DFT results

- BaZn2AsSb in P4/nmm: DFT (PBEsol) volume of the unit cell (Z = 2) 235.8 Å³
- ZnIn2Se4 in I-4: DFT (PBE) cell volume 397.2 Å³, number of formula units Z 2
- SnNb2O6 in R3: DFT (r2SCAN) cell volume (hexagonal axes) 1127 Å³, number of formula units Z 9
- kutnahorite (CaMnC2O6): DFT (PBEsol) volume of the unit cell (hexagonal axes, Z = 3) 332.0 Å³
- Al3NP2 in C222: DFT (PBEsol) conventional cell volume (24 atoms) 394.5 Å³
- YGaO3 in Imma: DFT (PBEsol) volume of the unit cell (20 atoms) 220.2 Å³
- ScIr2Ga4 in R-3m: DFT (r2SCAN) volume of the unit cell (hexagonal axes) 336.5 Å³, number of formula units Z 3, volume per atom 16.02 Å³
- ZrSi5C5Sn in Cm: DFT (PBEsol) unit cell volume 306.0 Å³, number of formula units Z 2
- Sb2Se2S in R-3m: r2SCAN+rVV10 conventional cell volume (hexagonal axes, 15 atoms) 392.7 Å³
- double perovskite Ba2MgMoO6: r2SCAN+U unit-cell volume 531.2 Å³, number of formula units Z 4, volume per atom 13.28 Å³
- HfCrAuSi2 in I-4m2: PET-OMat-S (machine-learned potential) unit-cell volume 159.6 Å³, number of atoms in the cell 10
- KPbSb in Pnma: DFT (r2SCAN) unit cell volume 470.3 Å³, number of atoms in the cell 12, volume per atom 39.19 Å³